Within r2SCAN+rVV10, AgIn2SbTe2 (I-4m2) is found to have a DOS at EF with SOC of 0.007 per eV per atom. PdAu₂Zn₂ (R3̄m) was studied in r2SCAN, where its DOS at EF with SOC equals 0.21 per eV per atom. Ti₄TaBi₂ (I4/mcm) was studied in r2SCAN, where its DOS at EF with SOC equals 0.82 per eV per atom. Within r2SCAN, Pd₁₅AgSn₄ (P4/mmm) is found to have a DOS at EF with SOC of 0.59 per eV per atom. Within r2SCAN, Ba₄GeSb (Pnma) is found to have a DOS at EF with SOC of 0.13 per eV per atom. TiPdAuAl (F-43m) was studied in r2SCAN, where its DOS at EF with SOC equals 0.56 per eV per atom. CaIn6Bi2 (C2/m) was studied in r2SCAN+rVV10, where its DOS at EF with SOC equals 0.40 per eV per atom. Ba₂Pt₂Al (C2/c) was studied in r2SCAN, where its DOS at EF with SOC equals 0.22 per eV per atom. Within r2SCAN, SrGa₄Sn₄ (P4₂/nmc) is found to have a DOS at EF with SOC of 0.32 per eV per atom. Within r2SCAN, SrIrPdSi₂ (I4̄m2) is found to have a DOS at EF with SOC of 0.56 per eV per atom. Within r2SCAN+rVV10, La₄SbTe₇ (P4̄m2) is found to have a DOS at EF with SOC of 0.16 per eV per atom. Within r2SCAN, Ba₂Ir₂Si₂B (C2/m) is found to have a DOS at EF with SOC of 0.33 per eV per atom. Within r2SCAN, Cu3Ir3S8 (R-3m) is found to have a DOS at EF with SOC of 0.66 per eV per atom and a spin-orbit-corrected cohesive energy E_coh of 4.30 eV/atom. Mg4Pt2InGa (P-6m2) was studied in r2SCAN, where its DOS at EF with SOC equals 0.30 per eV per atom. Within r2SCAN, Hf₅AlSn₂ (I4/mcm) is found to have a DOS at EF with SOC of 0.82 per eV per atom. Within r2SCAN+rVV10, EuZn₂Sb₂ (P3̄m1) is found to have a DOS at EF with SOC of 0.18 per eV per atom. Ba₅BiI₅ (C2/m) was studied in r2SCAN+rVV10, where its DOS at EF with SOC equals 0.43 per eV per atom. Hf₂WAl₃ (R3̄m) was studied in r2SCAN, where its DOS at EF with SOC equals 0.57 per eV per atom and its spin-orbit-corrected cohesive energy E_coh equals 5.47 eV/atom. Within r2SCAN, Sc₂Hf₅Zr₄ (C2/m) is found to have a DOS at EF with SOC of 1.46 per eV per atom and a spin-orbit-corrected cohesive energy E_coh of 5.42 eV/atom. Within r2SCAN, ordered BaPt₃Ga₀.₅Al₀.₅ (R3̄m) is found to have a DOS at EF with SOC of 0.18 per eV per atom. Within r2SCAN+rVV10, Ag₂GaSbTe₄ (Fmm2) is found to have a DOS at EF with SOC of 0.03 per eV per atom. La₂NiBi (Pnma) was studied in r2SCAN+rVV10, where its DOS at EF with SOC equals 0.22 per eV per atom. Within r2SCAN, U₃Co₂Ge₇ (Cmmm) is found to have a DOS at EF with SOC of 0.46 per eV per atom. Within r2SCAN, Y2Pd9Te (P4/mmm) is found to have a DOS at EF with SOC of 0.43 per eV per atom.